Simulation summary

With DFT-r2SCAN, we obtain for SrLa3 (space group P4/mmm, tetragonal) an energy above hull of 71 meV/atom, a cohesive energy of 3.33 eV/atom, a states at Fermi level of 1.43 per eV per atom, an unenhanced Sommerfeld coefficient of 13.48 mJ/(mol K²) and a density of 5.10 g/cm³.
With DFT-r2SCAN, we obtain for LaYAgGa (space group F-43m, cubic) an energy above hull of 48 meV/atom, a cohesive energy of 3.91 eV/atom, a states at Fermi level of 0.64 per eV per atom, an unenhanced Sommerfeld coefficient of 6.08 mJ/(mol K²) and a density of 6.57 g/cm³.
With DFT-r2SCAN, we obtain for Ni3Ge2 (space group R-3m, rhombohedral) an energy above hull of 6 meV/atom, a cohesive energy of 4.61 eV/atom, a states at Fermi level of 0.60 per eV per atom, an unenhanced Sommerfeld coefficient of 7.00 mJ/(mol K²) and a density of 8.24 g/cm³.
Calculations on BaPdCuGe2 (space group I-4m2, tetragonal) with DFT-r2SCAN yield an energy above hull of 51 meV/atom, a cohesive energy of 4.06 eV/atom, a states at Fermi level of 0.56 per eV per atom, an unenhanced Sommerfeld coefficient of 6.65 mJ/(mol K²) and a density of 7.06 g/cm³.
With DFT-r2SCAN, we obtain for Cs3KHg2F9 (space group P-3m1, trigonal) an energy above hull of 8 meV/atom, a cohesive energy of 3.09 eV/atom, a states at Fermi level of 0.20 per eV per atom, an unenhanced Sommerfeld coefficient of 7.0 mJ/(mol K²), a density of 5.60 g/cm³ and a formation energy with spin-orbit coupling of -2.311 eV/atom.
Calculations on Sr2PtZn6 (space group P-3m1, trigonal) with DFT-r2SCAN yield an energy above hull of 80 meV/atom, a cohesive energy of 2.36 eV/atom, a states at Fermi level of 0.38 per eV per atom, an unenhanced Sommerfeld coefficient of 8.10 mJ/(mol K²), a density of 7.20 g/cm³ and a formation energy with spin-orbit coupling of -0.347 eV/atom.
With DFT-r2SCAN, we obtain for Ca2Pt4Sn3 (space group Cmce, orthorhombic) an energy above hull of 43 meV/atom, a cohesive energy of 4.90 eV/atom, a states at Fermi level of 0.44 per eV per atom, an unenhanced Sommerfeld coefficient of 9.27 mJ/(mol K²), a density of 10.91 g/cm³ and a formation energy with spin-orbit coupling of -0.796 eV/atom.
With DFT-r2SCAN, we obtain for CaTiSb (space group P4/nmm, tetragonal) an energy above hull of 63 meV/atom, a cohesive energy of 3.92 eV/atom, a states at Fermi level of 0.15 per eV per atom, an unenhanced Sommerfeld coefficient of 1.08 mJ/(mol K²), a density of 4.67 g/cm³ and a formation energy with spin-orbit coupling of -0.810 eV/atom.
Calculations on BiSc5Te4 (space group Immm) with r2SCAN+rVV10 yield an energy above hull of 61 meV/atom, a cohesive energy of 4.57 eV/atom, a states at Fermi level of 0.66 per eV per atom, an unenhanced Sommerfeld coefficient of 15.5 mJ/(mol K²), a density of 6.16 g/cm³ and a formation energy with spin-orbit coupling of -1.196 eV/atom.
Calculations on IrPdAs (space group P4/nmm, tetragonal) with DFT-r2SCAN yield an energy above hull of 74 meV/atom, a cohesive energy of 4.97 eV/atom, a states at Fermi level of 0.13 per eV per atom, an unenhanced Sommerfeld coefficient of 0.90 mJ/(mol K²), a density of 12.96 g/cm³ and a formation energy with spin-orbit coupling of -0.248 eV/atom.
Calculations on La5Ag4Ga (space group P4/mmm, tetragonal) with DFT-r2SCAN yield an energy above hull of 17 meV/atom, a cohesive energy of 3.73 eV/atom, a states at Fermi level of 0.76 per eV per atom, an unenhanced Sommerfeld coefficient of 18.0 mJ/(mol K²) and a density of 7.20 g/cm³.
With DFT-r2SCAN, we obtain for Ta2WZn (space group P4/mmm) an energy above hull of 78 meV/atom, a cohesive energy of 6.39 eV/atom, a states at Fermi level of 0.29 per eV per atom, an unenhanced Sommerfeld coefficient of 2.72 mJ/(mol K²), a density of 15.49 g/cm³ and a formation energy with spin-orbit coupling of -0.046 eV/atom.
With DFT-r2SCAN, we obtain for Ca13Rh2 (space group P-1) an energy above hull of 6 meV/atom, a cohesive energy of 2.70 eV/atom, a states at Fermi level of 0.87 per eV per atom, an unenhanced Sommerfeld coefficient of 30.7 mJ/(mol K²) and a density of 2.11 g/cm³.
With DFT-r2SCAN, we obtain for PtAgIn4 (space group P4/mmm, tetragonal) an energy above hull of 9 meV/atom, a cohesive energy of 3.35 eV/atom, a states at Fermi level of 0.33 per eV per atom, an unenhanced Sommerfeld coefficient of 4.68 mJ/(mol K²), a density of 9.23 g/cm³ and a formation energy with spin-orbit coupling of -0.320 eV/atom.
Calculations on La2Rh4ZnSb3 (space group P-4m2, tetragonal) with DFT-r2SCAN yield an energy above hull of 0.0 meV/atom, a cohesive energy of 4.78 eV/atom, a states at Fermi level of 0.50 per eV per atom, an unenhanced Sommerfeld coefficient of 11.8 mJ/(mol K²), a density of 8.88 g/cm³ and a formation energy with spin-orbit coupling of -0.906 eV/atom.
With DFT-r2SCAN, we obtain for Ca3Au7Sn3 (space group P6_3/m, hexagonal) an energy above hull of 15 meV/atom, a cohesive energy of 3.66 eV/atom, a states at Fermi level of 0.42 per eV per atom, an unenhanced Sommerfeld coefficient of 12.9 mJ/(mol K²), a density of 10.88 g/cm³ and a formation energy with spin-orbit coupling of -0.582 eV/atom.